DFT results

| Compound | Space group | Method | Site-projected moment m(Ce), neglecting Sm-4f moments [Bohr magnetons] |
|---|---|---|---|
| K$_4$CeSm$_3$S$_8$ | R$\bar{3}$m, #166 | r2SCAN+rVV10 | 0.99 |